r²SCAN with HSE06 band edges predicts that a N substitutional on Se (NSe) in defect chalcopyrite Al2Se4Zn has an E_ZPL (electron capture, initial charge 0) of 2.44 eV, a relaxation energy E_rel (electron capture, initial charge 0) of 0.52 eV, a mean phonon energy ħω for electron capture at q = 0 of 45 meV, a lower limit of the Huang-Rhys parameter for electron capture at q = 0 of 11.5, a classical barrier for nonradiative electron capture in the 0 charge state of 1.77 eV and an emission peak energy for radiative electron capture in charge state 0 of 1.92 eV.
DFT-r2SCAN gives hexagonal Ge5Y3 (No. 190) an avg. Bader charge (Y) of 1.62 e and an avg. Bader charge (Ge) of -0.97 e.